Calculations on ThYP₂ (space group P4/mmm) with DFT-r2SCAN yield a r2SCAN resistivity of a square wire of width 8 nm at 300 K of 28.4 micro-ohm cm.
With WC, we obtain for Al₃Ag (space group I4/mmm) a density of states within about 0.2 eV of the Fermi energy of 0.328 states/eV per atom and an average band velocity magnitude at EF of 13.35 10⁵ m/s.
With DFT-r2SCAN, we obtain for LiFePt2 (space group Cmmm) a density ρ of 13.98 g cm⁻³, an energy relative to competing phases of -25 meV atom⁻¹, an atomisation energy per atom of 4.92 eV per atom and an electronic density of states at the Fermi level N(EF) of 0.36 per eV per atom.
With DFT-r2SCAN, we obtain for lanthanum tantalum oxynitride (space group I2₁2₁2₁) a density ρ of 9.11 g cm⁻³, an energy relative to competing phases of 25 meV atom⁻¹ and an atomisation energy per atom of 7.09 eV per atom.
With SCAN, we obtain for T2-MgAl2C2 (space group P-3m1) (-0.8% biaxial strain in the (11-20) plane) an electron band mass of 0.37 m_e.
With PET-OMAD-S (machine-learned potential), we obtain for half-Heusler NiYSb a Poisson's ratio (Voigt–Reuss–Hill average) of 0.249, an isotropic aggregate VP of 4.896 km s⁻¹, a polycrystalline shear wave velocity of 2.829 km s⁻¹ and a Debye temperature ΘD from the average sound velocity of 341.3 K.
Experimentally, unstrained SiC (adamantine) has a Debye temperature of 1185 K (single crystal). Experimentally, unstrained SiC (phase not stated) has a longitudinal speed of sound of 11400 m/s (ceramic, sintered, high density plate, ultrasound) and a transverse speed of sound of 7.3 km/s. With DFT-PBEsol, we obtain for 2H-carborundum (ε_biax = -1% in the (101̄0) plane) an isotropic aggregate VP of 12.19 km s⁻¹, a polycrystalline shear wave velocity of 7.569 km s⁻¹ and a Debye temperature ΘD from the average sound velocity of 1147 K.
With PBE0@PBE, we obtain for caesium sodium bismuth chloride (space group Fm3̄m) a calculated minimum vertical band gap of 5.595 eV.
Calculations on B3 beryllium telluride (ε_biax = +2.4% in the (110) plane) with PBE+D4 yield an E(ε) − E(0) of 10.64 meV atom⁻¹ and an avg. in-plane stress (+ = tension) of 3.164 GPa.
Calculations on NiScSi₃ (space group Cmmm) with DFT-PBE yield a magnetic moment per atom of 0.00 μB/atom.
With r²SCAN+rVV10, we obtain for CrO2F2 (space group Fdd2) a formation energy from the elements of -2.00 eV per atom.
Calculations on NiZr₅Sb₃ (space group P6₃/mcm) with a learned potential, quasi-harmonic to first order, on a structure that the potential relaxed and DFT didn't yield a MLIP-predicted CLTE at T = 300 K, averaged over the three axes of 9.0 ppm/°C, a linear thermal expansivity α averaged over 300–1000 K with a machine-learned force field of 9.3 ppm/°C, an average Grüneisen parameter at 300 K from a machine-learning potential of 1.80, a constant-volume temperature derivative of pressure at 300 K from a machine-learned force field of 3.50 MPa/K, a linear thermal expansion coefficient along the a axis at 300 K from a machine-learning potential of 6.9 ppm/°C and an αb (300 K, MLIP) of 6.9 ppm/°C.